Computed values

compound & symmetry & case & method & result \\
\hline
YAsP₄ & P2₁/m & calculated at 300 K & DFT (r2SCAN) & cubic forces at classical thermal displacements percent of harmonic 16; four phonon percent of heat carrying phonons scattering 4; tunnelling percent of conductivity 1 \\
La₂Hf₂O₅S₂ & I4/mmm & - & hybrid DFT (HSE06) & electronic permittivity 4.59; refractive index 2.14; birefringence 0.069; reflectance below the gap 0.132; electronic polarisability 25.4 Å³ per formula unit \\